Calculated properties

At the PBEsol+DMFT level, Co3 Si1 (Pm3̄m, cubic) shows a highest long-lived on-site d-electron moment in the paramagnetic (PM) phase of 0.460 μB, a max. d-shell μ_inst of 1.495 μB and a quasiparticle mass enhancement factor m*/mb of 1.818. At the PBEsol+DMFT level, ZrNb3N4 (I4/mmm) shows a highest long-lived on-site d-electron moment in the paramagnetic (PM) phase of 0.121 μB, a max. d-shell μ_inst of 1.601 μB and a quasiparticle mass enhancement factor m*/mb of 1.114. According to PBEsol+DMFT, Rh3 Ru5 (P2/m, monoclinic) has a highest long-lived on-site d-electron moment in the paramagnetic (PM) phase of 0.142 μB, a max. d-shell μ_inst of 1.614 μB and a quasiparticle mass enhancement factor m*/mb of 1.218. At the PBEsol+DMFT level, Nb5 Pt1 (Cmmm, orthorhombic) shows a highest long-lived on-site d-electron moment in the paramagnetic (PM) phase of 0.081 μB, a max. d-shell μ_inst of 1.737 μB and a quasiparticle mass enhancement factor m*/mb of 1.096. At the PBEsol+DMFT level, NiAs-type VS (P6₃/mmc, hexagonal) (pressurized to 10 GPa) shows a highest long-lived on-site d-electron moment in the paramagnetic (PM) phase of 0.348 μB, a max. d-shell μ_inst of 1.904 μB and a quasiparticle mass enhancement factor m*/mb of 1.400. At the PBEsol+DMFT level, a (001)-oriented Ag1 Ni1 O2 surface (C2/c, monoclinic) (film thickness 9.9 Å) shows a highest long-lived on-site d-electron moment in the paramagnetic (PM) phase of 1.165 μB and a max. d-shell μ_inst of 1.541 μB. According to PBEsol+DMFT, Co3 Cu2 Ni1 (P4mm, tetragonal) (biaxially strained by +0.5% in the (001) plane) has a highest long-lived on-site d-electron moment in the paramagnetic (PM) phase of 1.076 μB, a max. d-shell μ_inst of 1.660 μB and a quasiparticle mass enhancement factor m*/mb of 2.482. At the PBEsol+DMFT level, Hf1 Ni1 Pd1 Pt1 (Pmmm, orthorhombic) shows a highest long-lived on-site d-electron moment in the paramagnetic (PM) phase of 0.024 μB, a max. d-shell μ_inst of 1.000 μB and a quasiparticle mass enhancement factor m*/mb of 1.120.